Calculated properties

crystal	space group	case	functional	remark	result
rhombohedral CHfNV	#160	on the lattice of TiHfCN	WC	-	density of states within about 0.2 eV of the Fermi energy 0.502 states/eV per atom; Fermi velocity averaged over the Fermi surface 3.668 10⁵ m/s
cubic Ca3NSi	#221	-	PW91	-	density of states within about 0.2 eV of the Fermi energy 0.756 states/eV per atom
Heusler AlNbRu2	-	at 6 GPa	r²SCAN	-	density of states within about 0.2 eV of the Fermi energy 0.049 states/eV per atom
tetragonal CHfNTi	#123	-	GGA-PBEsol	-	density of states within about 0.2 eV of the Fermi energy 0.283 states/eV per atom; Fermi velocity averaged over the Fermi surface 6.881 10⁵ m/s; shear modulus (VRH average) 200.7 GPa; Young's modulus (Voigt–Reuss–Hill average) 483.2 GPa; second-order elastic constant C11 551.7 GPa; second-order elastic constant C12 183.7 GPa
NbTiMo2	Fm-3m	-	GGA-PBE	-	density of states within about 0.2 eV of the Fermi energy 1.155 states/eV per atom; Fermi velocity averaged over the Fermi surface 4.901 10⁵ m/s
IrPtSi2	P4/mmm	-	RPBE	-	density of states within about 0.2 eV of the Fermi energy 0.663 states/eV per atom; Fermi velocity averaged over the Fermi surface 5.574 10⁵ m/s
β-Sn	I41/amd	+2.4% biaxial strain in the (001) plane	WC	-	density of states within about 0.2 eV of the Fermi energy 0.496 states/eV per atom; Fermi velocity averaged over the Fermi surface 12.87 10⁵ m/s; intraband plasma frequency ω_p (isotropic average) 9.167 eV; Drude plasma frequency for light polarized in the basal plane 9.477 eV; Drude plasma energy ħω_p along the c axis 8.514 eV; ρ × λ (directional average) 8.090 10⁻¹⁶ Ω m²
trigonal BaSi2	#164	-	GGA-PBE	-	density of states within about 0.2 eV of the Fermi energy 0.356 states/eV per atom; Fermi velocity averaged over the Fermi surface 5.871 10⁵ m/s
InLiO	P4/mmm	-	GGA-PBEsol	-	density of states within about 0.2 eV of the Fermi energy 0.141 states/eV per atom
Hf3TiN4	P4/mmm	-	LDA	-	density of states within about 0.2 eV of the Fermi energy 0.336 states/eV per atom
D022 TaAl3	I4/mmm	at 9 GPa	rev-vdW-DF2	-	density of states within about 0.2 eV of the Fermi energy 0.139 states/eV per atom
orthorhombic AlCuNi	#47	-	GGA-PBE	-	density of states within about 0.2 eV of the Fermi energy 0.648 states/eV per atom
Ti2CN	Pmmn	(001) surface, 18.1 Å film	r²SCAN	-	density of states within about 0.2 eV of the Fermi energy 0.309 states/eV per atom
HfCo2Si	P4/mmm	+1% uniaxial strain along [110]	rev-vdW-DF2	-	density of states within about 0.2 eV of the Fermi energy 0.706 states/eV per atom
hexagonal CSTi2	#194	-	vdW-DF-cx	-	density of states within about 0.2 eV of the Fermi energy 0.253 states/eV per atom
AgPt	P-3m1	-	GGA-PBE	doubtful	density of states within about 0.2 eV of the Fermi energy 0.633 states/eV per atom; Fermi velocity averaged over the Fermi surface 5.719 10⁵ m/s